D022 NbPd3 / PBE / unit cell volume 124.8 Å³ / number of atoms in the cell 8
SrIr2 [P6_3/mmc, no. 194] / r²SCAN / volume of the conventional unit cell (Z = 4) 227.4 Å³ / volume per atom 18.95 Å³
Ti3VMo2Ru2N4 [C2, no. 5] / PET-MAD-S 1.6 (machine-learned potential) / volume of the conventional unit cell 277.2 Å³ / number of formula units Z 2
aluminum titanate [Pnnm, no. 58] / r²SCAN / unit-cell volume 375.4 Å³ / number of formula units Z 4
Hg2GaAl [C2/m, no. 12] / r²SCAN / conventional cell volume 165.4 Å³ / number of formula units Z 2
V3Ni2Rh3 [Pmmm, no. 47] / r²SCAN / cell volume 100.6 Å³ / number of formula units Z 1
In2PAs [R3m, no. 160] / LDA / cell volume (hexagonal axes) 624.5 Å³ / number of formula units Z 6
HfNbPd [P4/nmm, no. 129] / r²SCAN / conventional cell volume (Z = 2) 108.6 Å³